DFT results

Fe2Pd7Pt2 in P-1 / DFT-r2SCAN / net magnetization: 0.71 T / degree of spin polarisation at the Fermi energy: -54 %
K3SrAm2O6 in C2/m / DFT-r2SCAN / net magnetization: 0.62 T / degree of spin polarisation at the Fermi energy: 100 %
Ti2W in P2_1/m / DFT-r2SCAN / net magnetization: 0.11 T / degree of spin polarisation at the Fermi energy: 1 %
AgCu3F6 in C2/m / DFT-r2SCAN / net magnetization: 0.19 T / degree of spin polarisation at the Fermi energy: -100 %